DFT results

Crystal, Space group, Method, Cell volume (Z = 4) [Å³]
Ga2Ir, Fm-3m, r2SCAN+rVV10, 201.1